Co3Ni (R-3m), +1.5% biaxial strain in the (0001) plane by OFR2 → magnetic moment per atom 1.43 μ_B/atom
LiOH·H2O (C2/m) by optB86b-vdW → magnetic moment per atom 0.00 μ_B/atom
Ba8RhCu2 (C2/m) by r2SCAN+rVV10 → magnetic moment per atom 0.08 μ_B/atom
V5Si16 (C2) by r²SCAN → magnetic moment per atom 0.00 μ_B/atom
MnAc2O2Se2 (P-4m2) by r²SCAN → magnetic moment per atom 0.00 μ_B/atom
CuIrTi4, slab cut parallel to the (110) plane, ~8 Å thick, outermost Cu replaced by Li by PBEsol → magnetic moment per atom 0.17 μ_B/atom
AgV2(PO4)3 (R-3c) by r2SCAN+U → magnetic moment per atom 0.00 μ_B/atom
CrPdSe4 (P2/m), collinear AFM, moments changing sign from one (100) plane to the next by rev-vdW-DF2 → magnetic moment per atom 0.00 μ_B/atom
CrCo2S4 (P-42m) by HSE06 (remark: doubtful) → magnetic moment per atom 0.57 μ_B/atom
Eu3B4H12O3 (Cmc2_1) by r²SCAN → magnetic moment per atom 0.95 μ_B/atom
Pu3AgTl4S8 (R-3m) by r2SCAN+rVV10 → magnetic moment per atom 0.81 μ_B/atom
GeSiTe2 (P6_3mc) by r²SCAN → magnetic moment per atom 0.00 μ_B/atom
Zr16Co2As17 (R-3m) by r²SCAN → magnetic moment per atom 0.00 μ_B/atom
NiPtCo4 (Pmm2), (110) surface plane, slab thickness = 4.1 Å by HSE06 → magnetic moment per atom 1.60 μ_B/atom
Al2VTi3N2 (P3m1) by r²SCAN → magnetic moment per atom 0.00 μ_B/atom
AlCr4Te8 (F-43m), (001) surface plane, slab thickness = 5.5 Å by r²SCAN → magnetic moment per atom 0.85 μ_B/atom
HCoO2 (R-3m), (11-20) surface plane, slab thickness = 11.4 Å by r²SCAN → magnetic moment per atom 0.25 μ_B/atom
Cd4Mn6TeS3Se6 (Pm) by PBEsol → magnetic moment per atom 1.49 μ_B/atom
Pt5Fe4Nb (P4/mmm), (110) surface plane, slab thickness = 7.7 Å by r²SCAN → magnetic moment per atom 1.39 μ_B/atom
Ga3Rh4Fe (P4/mmm) by r²SCAN → magnetic moment per atom 0.00 μ_B/atom
IrZnBa2O6 (Fm-3m) by r²SCAN → magnetic moment per atom 0.00 μ_B/atom
Co2SrSbN (Cmcm) by r²SCAN → magnetic moment per atom 0.00 μ_B/atom
Ba2AmS6 (P42/nmc) by r2SCAN+rVV10 → magnetic moment per atom 0.56 μ_B/atom
Ag5Cl5F2 (C2/m) by r²SCAN → magnetic moment per atom 0.00 μ_B/atom
PuMnNa2S4 (P2/m) by r²SCAN → magnetic moment per atom 0.00 μ_B/atom
NiMg7Si4O16 (P-1) by r2SCAN+U → magnetic moment per atom 0.07 μ_B/atom
SnZr3O8 (P1) by HSE06 → magnetic moment per atom 0.00 μ_B/atom
HfGe2O6 (C2/c) by r2SCAN+rVV10 → magnetic moment per atom 0.00 μ_B/atom
ScCrPoO6 (P-31c) by r²SCAN → magnetic moment per atom 0.00 μ_B/atom
NiAg9Ta2 (P4/mmm) by LDA (remark: doubtful: a missing or small moment may come from starting with too little spin, or none) → magnetic moment per atom 0.00 μ_B/atom
Rh3Co3Nb2 (Pmmm) by r²SCAN → magnetic moment per atom 0.42 μ_B/atom
UCeNa2S4 (P2/m) by r²SCAN → magnetic moment per atom 0.50 μ_B/atom